Compound & Space group & System & Theory & Remark & Result \\
\hline
La2Pd5Sn3 intermetallic & Ibam, no. 72 & - & r2SCAN & - & nearest neighbours (Pd–Sn) 2.59 Å; nearest neighbours (La–Pd) 3.13 Å \\
chalcopyrite MgGeP2 & - & substitutional Li on the Mg site & DD-RSH-CAM & further charges may be stable & transition level above valence band (0/-1) 0.17 eV; transition level below conduction band (0/-1) 2.06 eV \\
C17H20N2O & P1 & - & r²SCAN+rVV10 & - & energy above hull 132 meV/atom; cohesive energy 4.87 eV/atom; density 1.30 g/cm³ \\
Mo8Al intermetallic & C2/m, no. 12 & - & SevenNet-0 (machine-learned potential) & - & formation energy 0.0 eV per atom \\